Q: What does DFT-LDA give for spinel CuS4V2?
A: The total spin moment is 2.70 μB per formula unit.

Q: What does vdW-DF3-opt2 give for CdCl3Li (R-3m)?
A: The total spin moment is 0.00 μB per formula unit.